Computed values

MACE-MPA-0 (machine-learned potential) gives Zr6Zn7 in R-3m a unit cell volume (hexagonal axes) of 698.8 Å³ and a number of atoms in the cell of 39.
r2SCAN+U predicts that triclinic EuNpO$_8$P$_2$ in P$\bar{1}$, triclinic has a unit cell volume of 292.6 Å³, a number of formula units Z of 2 and a volume per atom of 12.19 Å³.
GGA-PBEsol gives orthorhombic Gd$_2$GeNi$_8$Sn in Immm, orthorhombic a unit cell volume (24 atoms) of 342.0 Å³.
SevenNet-0 (machine-learned potential) predicts that BeAl in P-6m2 has a unit cell volume (2 atoms) of 25.46 Å³.
MACE-MPA-0 (machine-learned potential) gives orthorhombic As$_2$MgSn$_2$ in Cmc2$_1$, orthorhombic a unit cell volume (20 atoms) of 514.1 Å³ and a volume per atom of 25.71 Å³.
r²SCAN predicts that monoclinic CaO$_6$V$_2$ in C2/m, monoclinic has a unit cell volume of 221.6 Å³ and a number of atoms in the cell of 18.
GGA-PBEsol gives tetragonal CdLa$_2$O$_2$ in I4/mmm, tetragonal a unit cell volume of 221.3 Å³, a number of formula units Z of 2 and a volume per atom of 22.13 Å³.
PET-MAD-S 1.6 (machine-learned potential) predicts that CaO2 in Pna21 has a unit cell volume (Z = 4) of 149.4 Å³.
WC predicts that cubic AlCaZn in F$\bar{4}$3m, cubic has a unit cell volume (12 atoms) of 276.7 Å³.
GGA-PBEsol gives orthorhombic HfRh in Cmcm, orthorhombic a unit cell volume of 137.7 Å³, a number of formula units Z of 4 and a volume per atom of 17.22 Å³.
PET-MAD-S 1.6 (machine-learned potential) predicts that MoGe in P6/mmm has a unit cell volume of 107.0 Å³ and a number of formula units Z of 3.
GGA-PBEsol predicts that triclinic AuCaF$_5$ in P$\bar{1}$, triclinic has a unit cell volume of 122.4 Å³ and a number of formula units Z of 1.
GGA-PBEsol gives rhombohedral MgSe$_5$Sn$_4$ in R$\bar{3}$m, rhombohedral a unit cell volume (hexagonal axes, 30 atoms) of 759.3 Å³.
SevenNet-l3i5 (machine-learned potential) predicts that Pb2HfTiO6 in P4mm has a unit cell volume (10 atoms) of 138.7 Å³.
r²SCAN predicts that L11 CuPt has a unit cell volume (hexagonal axes, 6 atoms) of 81.86 Å³.
GFN1-xTB (tight binding) predicts that monoclinic As$_3$B$_5$InN$_3$ in Cm, monoclinic has a unit cell volume (Z = 2) of 282.1 Å³ and a volume per atom of 11.75 Å³.